Computed values

* WVCa2O6 (space group P2_1/c): r²SCAN+U elastic constant C46 -2.0 GPa
* Sn4BiS7 (space group Cm): r²SCAN+rVV10 elastic constant C46 -3.9 GPa
* WNb5Ta4 (space group P4/mmm): DFT-r2SCAN elastic constant C11 282 GPa, elastic constant C12 157 GPa, elastic constant C13 155 GPa, elastic constant C33 276 GPa, elastic constant C44 43.4 GPa, elastic constant C66 39.6 GPa
* V2TaB4 (space group Immm): DFT-r2SCAN elastic constant C44 227 GPa, elastic constant C55 222 GPa, elastic constant C66 286 GPa